NaLi5MgTe4 (Pmmn), (201) surface, against: InP / band alignment (HSE06, as a correction to r2SCAN+rVV10) / ΔE_c relative to InP (HSE06, most stable surface): 2.56 eV / hybrid-functional (HSE06) hole barrier ΔE_v from InP for the most stable surface: -0.60 eV / barrier height min(Φ_e, Φ_h) from InP at the HSE06 level: -0.60 eV